SrCa2V2O8 (R-3, #148), temperature: 300; Boltzmann equation in the hybrid HSE06; mean lattice thermal conductivity at 300 K by the Boltzmann equation in HSE06: 1.65 W/(m K); lattice thermal conductivity in its worst direction at 300 K by the Boltzmann equation in HSE06: 1.51 W/(m K); ratio of the best direction's lattice thermal conductivity to the worst's at 300 K by the Boltzmann equation in HSE06: 1.28; mean width of the phonons, as a share of their frequency, at 300 K by the Boltzmann equation in HSE06: 6.46 %; share of the lattice thermal conductivity that is tunnelling between modes at 300 K by the Boltzmann equation in HSE06: 34.58 %